At the GGA-PBEsol level, monoclinic Mg3O8Si2Sn in No. 12 shows a mean atomic volume of 12.0 Å³/atom.

At the r2SCAN+U level, orthorhombic BrFeO2Ra in No. 63 shows a mean atomic volume of 23.5 Å³/atom.

According to PBEsol+D3(BJ), γ-germanium nitride in No. 227 (+3% uniaxial strain along [111]) has a mean atomic volume of 10.0 Å³/atom.

At the r²SCAN level, tetragonal BaCaN4Ti2 in No. 99 shows a mean atomic volume of 14.8 Å³/atom.

At the r²SCAN level, cubic B6Co21Mn2 in No. 225 shows a mean atomic volume of 9.7 Å³/atom.

According to GGA-PBEsol, trigonal GeIn2STe2 in No. 156 has a mean atomic volume of 25.6 Å³/atom.

According to GFN1-xTB (tight binding), Nb2WS2Se4 in P3m1 has a mean atomic volume of 17.8 Å³/atom.

According to r2SCAN+rVV10, triclinic CsP15 in No. 2 has a mean atomic volume of 24.8 Å³/atom.

At the HSE level, triclinic As3Fe4PSe4 in No. 1 (P1 order with 50% unlike pairs) shows a mean atomic volume of 15.1 Å³/atom.

At the PBE0 level, orthorhombic B3Ba5IO9 in No. 20 shows a mean atomic volume of 18.1 Å³/atom.

According to GGA-PBEsol, WRu2In in P4/mmm has a mean atomic volume of 15.5 Å³/atom.

At the r2SCAN+rVV10 level, monoclinic Ba2P2Pt in No. 12 shows a mean atomic volume of 26.4 Å³/atom.

According to PET-OMat-S (machine-learned potential), monoclinic CsH2RbS2 in No. 6 (+0.75% biaxial strain in the (100) plane) has a mean atomic volume of 30.5 Å³/atom.

At the MACE-MPA-0 (machine-learned potential) level, orthorhombic CoZnZr in No. 63 (-1.6% uniaxial strain along [001]) shows a mean atomic volume of 15.4 Å³/atom.

At the HISS+SOC level, tetragonal AgIn3Sb2Te2 in No. 115 (+1% biaxial strain in the (001) plane) shows a mean atomic volume of 34.4 Å³/atom.

According to rVV10, triclinic As5P3 in No. 1 (P1 order with 58% unlike pairs) has a mean atomic volume of 23.1 Å³/atom.